## CaCu₃Rh₄O₁₂ (space group Im3̄, No. 204)
r²SCAN results
tensile strain at the peak stress: 28 %
ideal tensile strength along a cube axis: 24.7 GPa

## CeMgGa (space group P-62m)
r²SCAN results
tensile strain at the peak stress: 37 %
ideal tensile strength along c: 12.3 GPa